Computed values

CaZnO2 (Pnma, #62)
functional: PBEsol+D3(BJ)
volume of the unit cell (16 atoms): 181.9 Å³

Na2CuPS4 (I-4)
functional: r²SCAN
volume of the unit cell (Z = 2): 334.7 Å³
volume per atom: 20.92 Å³

YMoN3 (Ama2)
functional: HSE
volume of the unit cell (20 atoms): 289.3 Å³

Th2COF2 (P-4m2, #115)
functional: r²SCAN+rVV10
volume of the unit cell: 96.72 Å³
number of atoms in the cell: 6

ScAgZr2O6 (I-42m)
functional: GGA-PBEsol
volume of the unit cell: 248.5 Å³
number of formula units Z: 2

Ba2FeTeO6 (Fm-3m, #225)
functional: GGA-PBEsol
volume of the unit cell: 545.2 Å³
number of formula units Z: 4

BaPtSi3 (I4mm, #107)
functional: r²SCAN
volume of the unit cell (Z = 2): 197.1 Å³
volume per atom: 19.71 Å³

C14 NbFe2
functional: r²SCAN
volume of the unit cell (12 atoms): 164.0 Å³